PBEsol predicts that BaTaN2 (P4/nmm) has a magnetic moment of 0.00 μB/formula unit.
r2SCAN+rVV10 predicts that orthorhombic ThBiTe (Cmcm, no. 63) has a magnetic moment of 0.00 μB/formula unit.
r2SCAN predicts that orthorhombic Cu5Pt3Co (Fmm2, no. 42) (remark: another spin order may be lower) has a magnetic moment of 2.68 μB/formula unit.
HSE06 predicts that Mg2CoO4 (P4122) has a magnetic moment of 0.00 μB/formula unit.
r2SCAN+rVV10 predicts that rhombohedral Sn3As2Te2S4 (R-3m, no. 166) has a magnetic moment of 0.00 μB/formula unit.
r2SCAN predicts that hexagonal TiBaGe3O9 (P-6c2, no. 188) has a magnetic moment of 0.00 μB/formula unit.
r2SCAN+rVV10 predicts that tetragonal Na3PS4 (P-421c) has a magnetic moment of 0.00 μB/formula unit.
r2SCAN gives monoclinic Ir2La5O12 (C2/m, no. 12) a magnetic moment of 0.00 μB/formula unit.